HSE06 predicts that monoclinic ZrThO4 [C2/c, monoclinic] has a cell volume of 324.2 Å³ and a number of atoms in the cell of 24. rev-vdW-DF2 gives K2GeBr6 [P-3m1] a unit cell volume of 282.5 Å³ and a number of formula units Z of 1. vdW-DF3-opt1 gives Pt2Si [Fm-3m] a conventional cell volume (Z = 4) of 185.7 Å³. r2SCAN gives monoclinic GaAg3Mg6 [P21/m, monoclinic] a cell volume (Z = 2) of 375.6 Å³ and a volume per atom of 18.78 Å³. r2SCAN gives cubic TaFeLaKO6 [F-43m, cubic] a unit cell volume of 500.4 Å³ and a number of formula units Z of 4. r2SCAN predicts that triclinic WLuO4Cl [P-1, triclinic] has a cell volume of 235.6 Å³, a number of atoms in the cell of 14 and a volume per atom of 16.83 Å³. r²SCAN+D3(BJ) predicts that cubic InS [Fm-3m, cubic] has a unit cell volume of 176.2 Å³, a number of atoms in the cell of 8 and a volume per atom of 22.03 Å³. PET-OMat-S (machine-learned potential) gives tetragonal Ba2LiNS [P4/mmm, tetragonal] a volume of the conventional unit cell of 123.4 Å³ and a number of formula units Z of 1. PBE gives hexagonal Ni3Mn3AsP2 [P-6, hexagonal] (remark: not the ground state) a unit cell volume (Z = 1) of 107.3 Å³ and a volume per atom of 11.93 Å³. PW91 gives orthorhombic SrH2 a volume of the conventional unit cell (Z = 4) of 180.0 Å³. PET-OMat-S (machine-learned potential) gives cubic GaSb a unit-cell volume of 240.2 Å³ and a number of atoms in the cell of 8. PBEsol predicts that orthorhombic InCuAuY [Imm2, orthorhombic] has a cell volume (Z = 2) of 152.5 Å³ and a volume per atom of 19.06 Å³.